Q: What does r2SCAN meta-GGA give for Co2RuGa3 (P4/mmm)?
A: The atomic volume is 12.4 Å³/atom.

Task: estimate the GGA-PBEsol result for Ir2Si (Pnma).
Answer: atomic volume 13.4 Å³/atom

Task: estimate the GGA-PBEsol result for Ta2WRu4Co (C2/m).
Answer: atomic volume 14.2 Å³/atom

Q: What does rev-vdW-DF2 give for ordered InSe0.5S0.5 (P-6m2)?
A: The atomic volume is 28.4 Å³/atom.

Q: What does GGA-PBEsol give for Al4SnSiTe2 (I-4)?
A: The atomic volume is 28.0 Å³/atom.

Task: estimate the r2SCAN meta-GGA result for HfZr2Cu (P4/mmm).
Answer: atomic volume 20.0 Å³/atom

Task: estimate the r2SCAN meta-GGA result for HMnOBr (Cmc2_1).
Answer: atomic volume 14.8 Å³/atom

Q: What does r2SCAN meta-GGA give for Rh2PdPt3 (P4/mmm)?
A: The atomic volume is 14.8 Å³/atom.